Simulation summary

1. AuLaO3 [Pbcm], element: Au: r²SCAN, harmonic, at constant volume harmonic heat capacity CV at 298 K (r2SCAN) 100.5 J/(mol K)
2. Ga6IrNi5 [C2/m]: r2SCAN ΔE_hull 62 meV atom⁻¹, crystal binding energy relative to isolated atoms 4.31 eV per atom, total DOS at the Fermi energy 0.49 per eV per atom, γ_band 13.8 mJ/(mol K²), ρ_calc 10.16 g/cc, ΔEf with SOC -0.353 eV per atom
3. Be5Fe [F-43m], +1.5% uniaxial strain along [001]: PBEsol+DMFT electronic heat capacity coefficient 26.868 mJ/(mol K²)
4. AlBa3Sb3 [Cmce]: r²SCAN+rVV10 50 K vibrational entropy 63.0 J/(mol K), 100 K vibrational entropy 146.3 J/(mol K), 200 K vibrational entropy 252.7 J/(mol K), 298 K vibrational entropy 319.2 J/(mol K), 600 K vibrational entropy 439.6 J/(mol K), 1000 K vibrational entropy 527.8 J/(mol K)
5. Hf2Mo3Nb [R-3m]: r2SCAN ΔE_hull 0.0 meV atom⁻¹, crystal binding energy relative to isolated atoms 6.15 eV per atom, total DOS at the Fermi energy 0.52 per eV per atom, γ_band 7.38 mJ/(mol K²), ρ_calc 11.12 g/cc, ΔEf with SOC -0.144 eV per atom
6. In3LaRh2 [P6/mmm]: PBEsol+DMFT electronic heat capacity coefficient 10.674 mJ/(mol K²)
7. Cu4In6Y [I-42m]: r2SCAN ΔE_hull 44 meV atom⁻¹, crystal binding energy relative to isolated atoms 3.28 eV per atom, total DOS at the Fermi energy 0.27 per eV per atom, γ_band 7.0 mJ/(mol K²), ρ_calc 7.77 g/cc
8. Be8Na5O11Rb [P-1]: r2SCAN 50 K vibrational entropy 30 J/(mol K), 100 K vibrational entropy 108 J/(mol K), 200 K vibrational entropy 270 J/(mol K), 298 K vibrational entropy 415 J/(mol K), 600 K vibrational entropy 755 J/(mol K), 1000 K vibrational entropy 1048 J/(mol K)
9. AlCuHg3O5 [P21]: PET-OMat, harmonic, on a structure that the potential relaxed and DFT didn't first phononic band gap edge ratio from a machine-learned interatomic potential (upper/lower, 1 when there is no gap) 1, zero-point energy from a machine-learned potential 55.1 meV atom⁻¹, vibrational entropy at 298 K from a machine-learning potential 284 J/(mol K)
10. Ca4GeSi [R-3m]: r2SCAN lowest ω_opt(Γ) (< 0 if imaginary) 105.0 cm-1, average linear CTE at 300 K 13.53 10⁻⁶/K, mode-averaged Grüneisen parameter at T = 300 K 1.230, isobaric heat capacity Cp at T = 300 K 143.82 J/(mol K), 298.15 K entropy 199.86 J/(mol K)
11. Ca2MoO6Y [P21/c]: r²SCAN+U 50 K vibrational entropy 11 J/(mol K), 100 K vibrational entropy 49 J/(mol K), 200 K vibrational entropy 136 J/(mol K), 298 K vibrational entropy 209 J/(mol K), 600 K vibrational entropy 363 J/(mol K), 1000 K vibrational entropy 485 J/(mol K)
12. Co4Pd [R-3m]: PBEsol+DMFT electronic heat capacity coefficient 76.35 mJ/(mol K²)
13. La2Mg4NiRu [Amm2]: r2SCAN ΔE_hull 28 meV atom⁻¹, crystal binding energy relative to isolated atoms 3.39 eV per atom, total DOS at the Fermi energy 0.63 per eV per atom, γ_band 11.92 mJ/(mol K²), ρ_calc 4.89 g/cc
14. CoNi2 [I4/mmm], +1% biaxial strain in the (001) plane, other dimensions held: PBEsol+DMFT electronic heat capacity coefficient 77.91 mJ/(mol K²)
15. CPbTm3 [Pm-3m]: r2SCAN (remark: 4f levels left out) ΔE_hull 0.0 meV atom⁻¹, total DOS at the Fermi energy 0.43 per eV per atom, γ_band 5.05 mJ/(mol K²), ρ_calc 10.88 g/cc, ΔEf with SOC -0.739 eV per atom
16. AuMg6Pt2 [P-3m1]: r2SCAN ΔE_hull 66 meV atom⁻¹, crystal binding energy relative to isolated atoms 3.38 eV per atom, total DOS at the Fermi energy 0.32 per eV per atom, γ_band 6.84 mJ/(mol K²), ρ_calc 7.51 g/cc, ΔEf with SOC -0.581 eV per atom